DFT results

## InAlS₂ in I4/mcm
r2SCAN+D4 results
volume of the unit cell: 358.7 Å³
number of atoms in the cell: 16

## Zn₂SSe in P3m1
Stillinger-Weber (force field) results
volume of the unit cell: 85.66 Å³
number of atoms in the cell: 4
volume per atom: 21.41 Å³

## Ra5Hf12N18 in P-31m
r2SCAN results
volume of the unit cell: 522.9 Å³
number of formula units Z: 1

## Mo₅Si₂N₈ in P6̄m2
r2SCAN results
volume of the unit cell: 158.2 Å³
number of atoms in the cell: 15

## Sc₆Ag₅AuAl₆ in P3
r2SCAN results
volume of the unit cell (Z = 1): 334.1 Å³

## RhPt₃ in Pmmm
r2SCAN results
volume of the unit cell: 59.78 Å³
number of atoms in the cell: 4
volume per atom: 14.94 Å³

## MgAgI3 in R-3
PBEsol results
volume of the unit cell (hexagonal axes): 998.0 Å³
number of atoms in the cell: 30

## Pb₄SSe₃ in P2₁/m
r2SCAN results
volume of the unit cell: 460.5 Å³
number of atoms in the cell: 16

## LaTlSeTe in P6̄m2
HSE06 results
volume of the unit cell (Z = 2): 281.9 Å³

## SnVO₂ in Cmcm
r2SCAN+U+rVV10 results
volume of the unit cell (16 atoms): 215.8 Å³
volume per atom: 13.49 Å³

## ZrCrGe2 in Pbam
r2SCAN results
volume of the unit cell: 795.8 Å³
number of atoms in the cell: 48
volume per atom: 16.58 Å³

## BaSrCdF6 in Imm2
PET-MAD-S 1.6 (machine-learned potential) results
volume of the unit cell: 291.1 Å³
number of formula units Z: 2
volume per atom: 16.17 Å³

## GeSi₂O₆ in C222
LDA results
volume of the unit cell: 253.3 Å³
number of formula units Z: 2

## GaAl6BP8 in P-42m
PBE results
volume of the unit cell: 313.0 Å³
number of formula units Z: 1

## La₂YO₃ in P3̄m1
rSCAN results
volume of the unit cell: 95.32 Å³
number of atoms in the cell: 6

## KMnInF₆ in P3̄1c
r2SCAN+U results
volume of the unit cell: 306.4 Å³
number of atoms in the cell: 18

## RbGaSe₂ in C2/c
r2SCAN+rVV10 results
volume of the unit cell (Z = 16): 1889 Å³

## Ca₃Ir₄Si₄ in I4̄3m
r2SCAN results
volume of the unit cell: 408.8 Å³
number of atoms in the cell: 22

## La2PbGeO6 in P4/mmm
MACE-MPA-0 (machine-learned potential) results
volume of the unit cell: 148.9 Å³
number of atoms in the cell: 10
volume per atom: 14.89 Å³

## Mo₂ZrVSe₈ in P3̄m1
rVV10 results
volume of the unit cell (Z = 1): 265.6 Å³

## V₂C in P3̄m1
PBE results
volume of the unit cell: 32.91 Å³
number of atoms in the cell: 3

## RbAgSb₂S₄ in C2
r2SCANh+SOC results
volume of the unit cell (Z = 2): 490.8 Å³

## Ta3Ni2Be7 in R-3m
r2SCAN results
volume of the unit cell (hexagonal axes, 36 atoms): 388.4 Å³

## HgZn₃S₃Se in P3m1
PBEsol results
volume of the unit cell (8 atoms): 171.1 Å³